Formula; Space group; Method; Remark; Result
PbHg2Br2; Pnma; r2SCAN+rVV10; -; cell volume (20 atoms) 606.6 Å³
bcc Fe; Im-3m; DFT (PBE); -; "unit cell volume 22.71 Å³; number of atoms in the cell 2"
cubic intermetallic MgAl; Pm-3m; HSE06 hybrid DFT; -; "cell volume (2 atoms) 38.44 Å³; volume per atom 19.22 Å³"
In2SeS; R3m; r2SCAN meta-GGA; -; "conventional cell volume (hexagonal axes) 349.3 Å³; number of atoms in the cell 12"
tetragonal ordered CuAl0.5Ga0.5Se2; I-4; PET-OMat-S (machine-learned potential); -; "unit-cell volume 358.3 Å³; number of atoms in the cell 16; volume per atom 22.40 Å³"
rhombohedral GaBeBO4; R3; r2SCAN meta-GGA; -; "volume of the unit cell (hexagonal axes) 1123 Å³; number of formula units Z 18; volume per atom 8.910 Å³"
tetragonal rubidium indium iodide (RbIn4I5); I4/m; DFT (PBEsol); -; "unit-cell volume 824.0 Å³; number of atoms in the cell 20"
orthorhombic copper molybdenum selenide (Cu2MoSe4); Aem2; rev-vdW-DF2; doubtful: it relaxed to a cell whose proportions differ from the given one's by over 8%; "volume of the conventional unit cell 613.3 Å³; number of formula units Z 4"
orthorhombic PbGe5SiC; Pmm2; HSE06 hybrid DFT; -; "unit cell volume (Z = 1) 167.8 Å³; volume per atom 20.97 Å³"
Sc4S3; Cmmm; r2SCAN meta-GGA; -; unit cell volume (14 atoms) 268.2 Å³
rhombohedral rubidium molybdenum chloride (RbMoCl6); R-3m; SevenNet-0 (machine-learned potential); doubtful: it relaxed to a cell whose proportions differ from the given one's by over 8%; "cell volume (hexagonal axes) 762.7 Å³; number of formula units Z 3"
bcc nickel; -; MEAM (force field); -; "unit-cell volume 21.82 Å³; number of atoms in the cell 2"